DFT results

| crystal | space group | system | functional | remark | result | measured |
|---|---|---|---|---|---|---|
| 3R-molybdenum diselenide | - | freestanding sheet, 2 layers | optB88-vdW | - | cleavage energy Ecl 0.43 J m⁻² | - |
| NaCl-type barium sulfide | - | - | r2SCAN | - | computed band gap 2.58 eV | band gap = 4.0 eV |
| β-MnO2 | P42/mnm | - | r2SCAN+U | - | maximum spin polarization of the current over all directions 0.0 %; largest altermagnetic band splitting 0.00 eV; mean altermagnetic spin-splitting energy ⟨ΔE⟩ 0.000 eV; energy of the lowest non-altermagnetic order relative to the lowest altermagnetic order 0.0 meV per magnetic atom | - |
| t-lanthanum niobate | - | - | r2SCAN | - | formation energy with respect to competing phases -83 meV/atom | - |
| Mg3Zn2O5 | C2/m | neutral magnesium vacancy (site 2 of 2), 30-atom cell | rSCAN | - | max. atomic spin moment ms 0.185 Bohr magnetons | - |
| half-Heusler LiMgSb | F-43m | - | r2SCAN | - | density ρ 3.52 g/cc; formation energy with respect to competing phases 215 meV/atom; atomization energy per atom 2.43 eV/atom | - |
| PdSe2Cl6 | P-1 | - | r2SCAN+rVV10 | - | net spin moment 0.00 μB per atom | - |
| iridium oxide (IrO2) | - | thin (100)-oriented layer, about 11 Å thick, with Se for the outermost O | PBEsol | - | average DOS within approximately ±0.2 eV of the Fermi level 0.679 states/eV per atom | - |
| Ti2AlC MAX phase | P6_3/mmc | - | r2SCAN | - | shear modulus μ 123 GPa; Young's modulus (Y) 289 GPa | shear modulus = 118 GPa, Young's modulus = 270 GPa (ceramic) |
| RaThTe4 | P21 | gap: G0W0, wavelength: 1064, thickness: 500 | an independent-particle absorption spectrum (r2SCAN+rVV10, shifted to G0W0's gap) | - | computed absorption onset offset E_onset − Eg 0.63 eV; variation of the optical absorption onset with polarisation 0.18 eV; α(1064 nm) 0.00 per μm; maximum theoretical power conversion efficiency (PCE) of a solar absorber layer 500 nm thick 13.7 %; optical constant n at 1064 nm 4.72; birefringence Δn at 1064 nm 2.691 | - |
| TlBr | Cmcm | - | r2SCAN+rVV10 | without LO-TO splitting | top zone-centre optical mode 83 cm^-1 | - |
| PmAu4Zn | F-43m | - | r2SCAN | - | volume per atom 19.9 A^3/atom | - |
| Li4CrMn2P3 | Cmme | - | r2SCAN | - | density ρ 3.15 g/cc; formation energy with respect to competing phases 24 meV/atom; atomization energy per atom 3.33 eV/atom | - |
| GaAs:Be ([Be] = 10^18.85 cm⁻³, growth temperature 900 °C, anion share 0.5) | - | - | r2SCAN | - | log10 hole carrier concentration (cm-3) 18.85; acceptor level measured from the valence-band edge 0.0202 eV; log10(compensating charge concentration [cm^-3]) 12.99; dopant chemical potential relative to saturation -0.964 eV | - |
| Zr2TiO3 | P-62m | - | PBE | - | bulk modulus 204 GPa | - |
| KBiO2 | R-3m | - | PW91 | - | hole effective mass (harmonic mean over directions) 2.132 m₀ | - |
| cubic BAs | F-43m | at 5 GPa | HSE06@PBE | - | computed band gap 1.80 eV | BAs (cubic, F-43m) at ambient pressure: band gap = 1.81 eV |
| Rb4TeBr2 | I4/mmm | - | r2SCAN | - | density ρ 3.48 g/cc; formation energy with respect to competing phases 31 meV/atom; atomization energy per atom 2.75 eV/atom | - |
| WMoS3Se | Cm | freestanding sheet, 1 layer | PBE+D3(BJ) | - | cleavage energy Ecl 0.55 J m⁻² | - |
| Li2YBi | Fm-3m | - | r2SCAN | - | density ρ 6.03 g/cc; formation energy with respect to competing phases 330 meV/atom; N(EF) 0.75 per eV per atom | - |
| boron trioxide (B2O3) | P3_121 | - | HSE06 | - | computed band gap 8.36 eV | B2O3 (α, hexagonal, P3121): band gap = 9.0 eV |
| MoTeI | F-43m | - | rev-vdW-DF2 | - | ΔEf -0.21 eV/atom | - |
| Ca2CoNiGe4 | Amm2 | - | r2SCAN | - | computed band gap 0.00 eV | - |
| LiBaInP2 | C2/c | - | PBE | - | formation energy with respect to competing phases -48 meV/atom | - |